DFT results

We ran r2SCAN+rVV10 on SnGaLa(0 1 0) [Cmcm, #63] and found that its specific surface energy is 0.67 J/m2.
When SnNb [Immm, #71] (ISPIN = 1) is calculated with r²SCAN, the V/N is 20.5 Å3/atom.
We ran r²SCAN on Nb5Si2P [I4/mcm] and found that its hyperbolic spectral bandwidth Δ(ħω) is 0.00 eV and its average imaginary part of the interband relative permittivity (800–2500 nm) is 43.
We ran r²SCAN on InRuZr6 [R-3, #148] and found that its bare conduction-electron plasma energy Ep is 3.00 eV, its smallest principal Drude plasma energy ħω_p is 2.57 eV, its energy of the lowest plasmon mode is 15.39 eV, its plasmonic quality factor −ε1/ε2 at 633 nm is 0.04, its fraction of incident sunlight absorbed by an opaque specimen is 39 % and its daylight transmittance of a 10 nm film is 20 %.